Calculations on ZrSeHCl in R3m with rVV10 yield a unit cell volume (hexagonal axes) of 220.7 Å³, a number of formula units Z of 3 and a volume per atom of 18.39 Å³.